Calculated properties

Zr3TiO8 in P-43m was studied in r²SCAN-L, where its unit cell volume equals 131.5 Å³ and its number of atoms in the cell equals 12.

Within SCAN+rVV10, the Ca-Ti-In-Ga compound CaTi2InGa3 in Fmm2, #42 is found to have a unit cell volume of 519.1 Å³, a number of atoms in the cell of 28 and a volume per atom of 18.54 Å³.